DFT results

formula & symmetry & theory & result \\
\hline
monoclinic RuMo$_{2}$P & C2/m & DFT (r2SCAN) & unit cell volume (32 atoms) 449.3 Å³ \\
orthorhombic YCl$_{3}$ & Pmmn & DFT (LDA) & unit cell volume 199.1 Å³; number of atoms in the cell 8 \\
monoclinic Bi$_{3}$OF$_{7}$ & Cm & hybrid DFT (HSE06) & unit cell volume 372.2 Å³; number of atoms in the cell 22 \\
CsRb₂KH₄ & P4/mmm & PET-OMAD-S (machine-learned potential) & unit cell volume (8 atoms) 211.7 Å³ \\
Ti5ZnGa3 & P63/mcm & DFT (r2SCAN) & unit cell volume (18 atoms) 284.0 Å³ \\
monoclinic AuTa$_{5}$ & P2/m & PET-OMat-S (machine-learned potential) & unit cell volume 108.3 Å³; number of atoms in the cell 6; volume per atom 18.05 Å³ \\
GaMo4Te4Se4 & F-43m & DFT (r2SCAN) & unit cell volume (Z = 4) 1239 Å³ \\
rhombohedral Ni$_{2}$CoFe$_{2}$ & R$\bar{3}$m & MACE-MPA-0 (machine-learned potential) & unit cell volume (hexagonal axes) 173.2 Å³; number of formula units Z 3 \\
Mg3Zr2O7 & Cmc21 & rigid-ion Morse (force field) & unit cell volume (Z = 4) 556.8 Å³ \\
B2 PdAl & Pm-3m & DFT (r2SCAN) & unit cell volume 28.42 Å³; number of atoms in the cell 2; volume per atom 14.21 Å³ \\
rhombohedral InFeMgO$_{4}$ & R3m & r²SCAN+U & unit cell volume (hexagonal axes) 248.2 Å³; number of formula units Z 3 \\
orthorhombic Pt$_{4}$WHf & Pmmm & vdW-DF-cx & unit cell volume 94.94 Å³; number of formula units Z 1; volume per atom 15.82 Å³ \\
orthorhombic Tl$_{5}$P$_{3}$S$_{3}$ & Pmm2 & PET-OMat-S (machine-learned potential) & unit cell volume (11 atoms) 329.0 Å³ \\
SrGa2Al4 & Cmmm & PET-OMAD-S (machine-learned potential) & unit cell volume (Z = 2) 272.7 Å³ \\
trigonal Ta$_{6}$CN$_{2}$ & P$\bar{3}$1m & DFT (r2SCAN) & unit cell volume 121.0 Å³; number of formula units Z 1; volume per atom 13.44 Å³ \\
tetragonal Mo$_{6}$W & I4/mmm & DFT (PBEsol) & unit cell volume 215.3 Å³; number of atoms in the cell 14 \\
orthorhombic V$_{3}$SiN & Cmcm & r²SCAN+rVV10 & unit cell volume (Z = 4) 223.6 Å³ \\
trigonal Cd$_{2}$SnSSe$_{2}$ & P3m1 & MACE-MPA-0 (machine-learned potential) & unit cell volume (6 atoms) 144.7 Å³ \\
orthorhombic SnSi$_{2}$CGe$_{2}$ & Imm2 & DFT (r2SCAN) & unit cell volume (Z = 2) 228.9 Å³; volume per atom 19.08 Å³ \\
CaLaGdCu6 & P63/mmc & PET-OMat-S (machine-learned potential) & unit cell volume 355.9 Å³; number of formula units Z 2; volume per atom 19.77 Å³ \\
cubic W$_{2}$ZrO$_{8}$ & P2$_{1}$3 & HSEsol & unit cell volume 764.3 Å³; number of atoms in the cell 44; volume per atom 17.37 Å³ \\
tetragonal Sn$_{2}$Ta & I4/mcm & vdW-DF3-opt2 & unit cell volume 266.6 Å³; number of atoms in the cell 12; volume per atom 22.22 Å³ \\
vacancy-ordered double perovskite Cs$_{2}$TeCl$_{6}$ & - & r²SCAN+rVV10 & unit cell volume 1115 Å³; number of formula units Z 4 \\
tetragonal Nb$_{2}$AsPO$_{10}$ & P$\bar{4}$m2 & MACE-MPA-0 (machine-learned potential) & unit cell volume (Z = 1) 186.7 Å³ \\
trigonal TiHfCAs & P$\bar{3}$m1 & DFT (r2SCAN) & unit cell volume 116.6 Å³; number of formula units Z 2; volume per atom 14.58 Å³ \\
Li6SrON2 & R3m & DFT (r2SCAN) & unit cell volume (hexagonal axes, Z = 6) 613.8 Å³ \\
orthorhombic Sc$_{2}$Se$_{3}$ & Fddd & DFT (PBEsol) & unit cell volume (Z = 16) 1854 Å³; volume per atom 23.17 Å³ \\
monoclinic Tl$_{2}$NaKO$_{2}$ & Cm & hybrid DFT (HSE06) & unit cell volume 270.3 Å³; number of atoms in the cell 12 \\
tetragonal In$_{5}$Ag & P4/mmm & vdW-DF3-opt2 & unit cell volume 147.6 Å³; number of formula units Z 1 \\
hexagonal SiGe & P6$_{3}$/mmc & DFT (PBE) & unit cell volume 73.15 Å³; number of atoms in the cell 4 \\
orthorhombic AlAgZr & Amm2 & hybrid DFT (HSE06) & unit cell volume 112.0 Å³; number of atoms in the cell 6; volume per atom 18.66 Å³ \\
hexagonal RhMo & P$\bar{6}$m2 & DFT (LDA) & unit cell volume 28.08 Å³; number of atoms in the cell 2 \\